[r2SCAN] orthorhombic NiNbGe [Pnma]: mean coefficient of linear thermal expansion at 1000 K = 9.6 ×10⁻⁶ K⁻¹, mean coefficient of linear thermal expansion at 1300 K = 9.7 ×10⁻⁶ K⁻¹
[r2SCAN] orthorhombic NiYSi3 [Cmmm]: mean coefficient of linear thermal expansion at 100 K = 4.8 ×10⁻⁶ K⁻¹, mean coefficient of linear thermal expansion at 200 K = 8.1 ×10⁻⁶ K⁻¹, mean coefficient of linear thermal expansion at 300 K = 9.3 ×10⁻⁶ K⁻¹, mean coefficient of linear thermal expansion at 400 K = 9.8 ×10⁻⁶ K⁻¹, mean coefficient of linear thermal expansion at 500 K = 10.1 ×10⁻⁶ K⁻¹, mean coefficient of linear thermal expansion at 700 K = 10.4 ×10⁻⁶ K⁻¹
[r2SCAN] tetragonal Ni2HfSi2 [I4/mmm]: mean coefficient of linear thermal expansion at 100 K = 5.1 ×10⁻⁶ K⁻¹, mean coefficient of linear thermal expansion at 200 K = 7.9 ×10⁻⁶ K⁻¹, mean coefficient of linear thermal expansion at 300 K = 9.0 ×10⁻⁶ K⁻¹, mean coefficient of linear thermal expansion at 400 K = 9.5 ×10⁻⁶ K⁻¹, mean coefficient of linear thermal expansion at 500 K = 9.8 ×10⁻⁶ K⁻¹, mean coefficient of linear thermal expansion at 700 K = 10.0 ×10⁻⁶ K⁻¹
[r2SCAN] MgO [Fm-3m]: mean coefficient of linear thermal expansion at 1000 K = 13.8 ×10⁻⁶ K⁻¹, mean coefficient of linear thermal expansion at 1300 K = 14.0 ×10⁻⁶ K⁻¹
[r2SCAN] nickel: mean coefficient of linear thermal expansion at 1000 K = 12.1 ×10⁻⁶ K⁻¹, mean coefficient of linear thermal expansion at 1300 K = 12.3 ×10⁻⁶ K⁻¹
[r2SCAN] 6H-ZnBa3Sb2O9: mean coefficient of linear thermal expansion at 100 K = 8.8 ×10⁻⁶ K⁻¹, mean coefficient of linear thermal expansion at 200 K = 11.7 ×10⁻⁶ K⁻¹, mean coefficient of linear thermal expansion at 300 K = 12.9 ×10⁻⁶ K⁻¹, mean coefficient of linear thermal expansion at 400 K = 13.5 ×10⁻⁶ K⁻¹, mean coefficient of linear thermal expansion at 500 K = 13.9 ×10⁻⁶ K⁻¹, mean coefficient of linear thermal expansion at 700 K = 14.2 ×10⁻⁶ K⁻¹
[r2SCAN] RuB [P-6m2]: mean coefficient of linear thermal expansion at 100 K = 1.6 ×10⁻⁶ K⁻¹, mean coefficient of linear thermal expansion at 200 K = 3.9 ×10⁻⁶ K⁻¹, mean coefficient of linear thermal expansion at 300 K = 5.3 ×10⁻⁶ K⁻¹, mean coefficient of linear thermal expansion at 400 K = 6.0 ×10⁻⁶ K⁻¹, mean coefficient of linear thermal expansion at 500 K = 6.4 ×10⁻⁶ K⁻¹, mean coefficient of linear thermal expansion at 700 K = 6.9 ×10⁻⁶ K⁻¹
[r2SCAN] cubic Zn3Hf3N [Fd-3m]: mean coefficient of linear thermal expansion at 1000 K = 11.4 ×10⁻⁶ K⁻¹, mean coefficient of linear thermal expansion at 1300 K = 11.6 ×10⁻⁶ K⁻¹
[r2SCAN] Nb2GaC MAX phase [P63/mmc]: mean coefficient of linear thermal expansion at 1000 K = 8.1 ×10⁻⁶ K⁻¹, mean coefficient of linear thermal expansion at 1300 K = 8.2 ×10⁻⁶ K⁻¹
[r2SCAN] monoclinic Cd2BiAg3O6 [C2/m]: mean coefficient of linear thermal expansion at 1000 K = 8.6 ×10⁻⁶ K⁻¹, mean coefficient of linear thermal expansion at 1300 K = 8.8 ×10⁻⁶ K⁻¹
[r2SCAN] A15 Zr3Au [Pm-3n]: mean coefficient of linear thermal expansion at 100 K = 6.8 ×10⁻⁶ K⁻¹, mean coefficient of linear thermal expansion at 200 K = 8.4 ×10⁻⁶ K⁻¹, mean coefficient of linear thermal expansion at 300 K = 8.8 ×10⁻⁶ K⁻¹, mean coefficient of linear thermal expansion at 400 K = 9.0 ×10⁻⁶ K⁻¹, mean coefficient of linear thermal expansion at 500 K = 9.1 ×10⁻⁶ K⁻¹, mean coefficient of linear thermal expansion at 700 K = 9.2 ×10⁻⁶ K⁻¹
[r2SCAN] MgIn2O4 [P4122]: mean coefficient of linear thermal expansion at 100 K = 1.4 ×10⁻⁶ K⁻¹, mean coefficient of linear thermal expansion at 200 K = 4.5 ×10⁻⁶ K⁻¹, mean coefficient of linear thermal expansion at 300 K = 6.2 ×10⁻⁶ K⁻¹, mean coefficient of linear thermal expansion at 400 K = 7.1 ×10⁻⁶ K⁻¹, mean coefficient of linear thermal expansion at 500 K = 7.6 ×10⁻⁶ K⁻¹, mean coefficient of linear thermal expansion at 700 K = 8.0 ×10⁻⁶ K⁻¹
[r2SCAN+rVV10] Ga4Sb3As [P-43m]: mean coefficient of linear thermal expansion at 1000 K = 7.4 ×10⁻⁶ K⁻¹, mean coefficient of linear thermal expansion at 1300 K = 7.4 ×10⁻⁶ K⁻¹